Computed values

1. EuLuCuS3 (Cmcm): r2SCAN (remark: the magnetic order is undecided) magnetic moment 7.00 μB per formula unit
2. cesium silver iron chloride double perovskite: r2SCAN (remark: not the ground state) magnetic moment 5.0 μB per formula unit
3. Pb6ZrO8 (P21/c): r2SCAN magnetic moment 0.00 μB per formula unit
4. AuCsP2 (C2/m): r²SCAN+rVV10 magnetic moment 0.00 μB per formula unit
5. CoFe7 (Im-3m): LDA magnetic moment 16.34 μB per formula unit
6. K2O6PuSr2 (C2/m): r²SCAN+U magnetic moment 2.00 μB per formula unit
7. NbRh4Ga3 (P4/mmm): r2SCAN magnetic moment 0.00 μB per formula unit
8. BaAc2Te4 (I-42d): r²SCAN+rVV10 magnetic moment 0.00 μB per formula unit